First-principles data

1. a-Fe₀.₆₈B₀.₂₃Nb₀.₀₉: DFT-r2SCAN (remark: a learned potential made the glass) vibrational specific heat (harmonic, T = 500 K) 0.479 kJ/(kg K), vibrational specific heat (harmonic, T = 600 K) 0.488 kJ/(kg K)
2. melt-quenched amorphous S₀.₆₃Sb₀.₃₇: r2SCAN+rVV10 (remark: a learned potential made the glass) vibrational specific heat (harmonic, T = 500 K) 0.371 kJ/(kg K), vibrational specific heat (harmonic, T = 600 K) 0.375 kJ/(kg K)
3. melt-quenched amorphous hafnium oxynitride (HfO₀.₉₃₈N₀.₇₀₈): r2SCAN+rVV10 (remark: a learned potential made the glass) vibrational specific heat (harmonic, T = 100 K) 0.109 kJ/(kg K), vibrational specific heat (harmonic, T = 150 K) 0.156 kJ/(kg K), vibrational specific heat (harmonic, T = 200 K) 0.195 kJ/(kg K), vibrational specific heat (harmonic, T = 250 K) 0.224 kJ/(kg K), vibrational specific heat (harmonic, T = 300 K) 0.245 kJ/(kg K), vibrational specific heat (harmonic, T = 400 K) 0.273 kJ/(kg K)
4. amorphous Ge9As5In5Se81: r2SCAN+rVV10 (remark: a learned potential made the glass) vibrational specific heat (harmonic, T = 100 K) 0.222 kJ/(kg K), vibrational specific heat (harmonic, T = 150 K) 0.261 kJ/(kg K), vibrational specific heat (harmonic, T = 200 K) 0.280 kJ/(kg K), vibrational specific heat (harmonic, T = 250 K) 0.291 kJ/(kg K), vibrational specific heat (harmonic, T = 300 K) 0.297 kJ/(kg K), vibrational specific heat (harmonic, T = 400 K) 0.303 kJ/(kg K)